r2SCAN gives LaCo3Ga2 in P6/mmm an E_hull of 176 meV/atom, a cohesive energy (E_coh) of 4.20 eV atom⁻¹, a D(E_F) of 0.52 per eV per atom, a band-structure Sommerfeld coefficient γ_band of 7.26 mJ/(mol K²) and a ρ_calc of 7.97 g/cm3.
r2SCAN gives NiPtAs4 in P2_1/c an E_hull of 24 meV/atom, a cohesive energy (E_coh) of 4.05 eV atom⁻¹, a D(E_F) of 0.10 per eV per atom, a band-structure Sommerfeld coefficient γ_band of 1.38 mJ/(mol K²), a ρ_calc of 9.00 g/cm3 and a DFT+SOC formation energy of -0.411 eV atom⁻¹.
r2SCAN predicts that YMo2Fe10 in Immm has an E_hull of 65 meV/atom, a cohesive energy (E_coh) of 4.71 eV atom⁻¹, a D(E_F) of 0.58 per eV per atom, a band-structure Sommerfeld coefficient γ_band of 17.7 mJ/(mol K²) and a ρ_calc of 7.85 g/cm3. As measured, YMo2Fe10 (ThMn12 type, I4/mmm) has a density of 7.9733 g/cm³ (theoretical density from lattice constants).
r²SCAN+rVV10 predicts that KCe2S4 in Fd-3m has an E_hull of 97 meV/atom, a cohesive energy (E_coh) of 5.16 eV atom⁻¹, a D(E_F) of 1.58 per eV per atom, a band-structure Sommerfeld coefficient γ_band of 26.11 mJ/(mol K²) and a ρ_calc of 3.44 g/cm3.
r2SCAN gives YGa3 in R-3m an E_hull of 18 meV/atom, a cohesive energy (E_coh) of 3.73 eV atom⁻¹, a D(E_F) of 0.30 per eV per atom, a band-structure Sommerfeld coefficient γ_band of 2.80 mJ/(mol K²) and a ρ_calc of 6.47 g/cm3.
r2SCAN gives Ti2Ni2Rh2GaAl in P-4m2 an E_hull of 56 meV/atom, a cohesive energy (E_coh) of 5.26 eV atom⁻¹, a D(E_F) of 0.28 per eV per atom, a band-structure Sommerfeld coefficient γ_band of 5.28 mJ/(mol K²) and a ρ_calc of 8.04 g/cm3.
r2SCAN gives MgRh4Zn2Si in P4/mmm an E_hull of 6 meV/atom, a cohesive energy (E_coh) of 4.55 eV atom⁻¹, a D(E_F) of 0.27 per eV per atom, a band-structure Sommerfeld coefficient γ_band of 5.12 mJ/(mol K²) and a ρ_calc of 9.28 g/cm3.
r2SCAN predicts that Ag5Zn4Ga in P4/mmm has an E_hull of 38 meV/atom, a cohesive energy (E_coh) of 2.31 eV atom⁻¹, a D(E_F) of 0.23 per eV per atom, a band-structure Sommerfeld coefficient γ_band of 5.4 mJ/(mol K²) and a ρ_calc of 9.16 g/cm3.
r2SCAN gives Sc2Ru3Ga in R-3m an E_hull of 42 meV/atom, a cohesive energy (E_coh) of 5.46 eV atom⁻¹, a D(E_F) of 0.62 per eV per atom, a band-structure Sommerfeld coefficient γ_band of 8.76 mJ/(mol K²) and a ρ_calc of 7.81 g/cm3.
r2SCAN gives BaNiAl4 in Pmma an E_hull of 24 meV/atom, a cohesive energy (E_coh) of 3.92 eV atom⁻¹, a D(E_F) of 0.30 per eV per atom, a band-structure Sommerfeld coefficient γ_band of 4.20 mJ/(mol K²) and a ρ_calc of 4.05 g/cm3.
r2SCAN predicts that La2Mg16Ga in R3m has an E_hull of 32 meV/atom, a cohesive energy (E_coh) of 2.11 eV atom⁻¹, a D(E_F) of 0.30 per eV per atom, a band-structure Sommerfeld coefficient γ_band of 13.5 mJ/(mol K²) and a ρ_calc of 2.66 g/cm3.
r2SCAN gives Pd8Bi4S in Pmm2 an E_hull of 105 meV/atom, a cohesive energy (E_coh) of 3.65 eV atom⁻¹, a D(E_F) of 0.50 per eV per atom, a band-structure Sommerfeld coefficient γ_band of 15.2 mJ/(mol K²), a ρ_calc of 11.55 g/cm3 and a DFT+SOC formation energy of -0.148 eV atom⁻¹.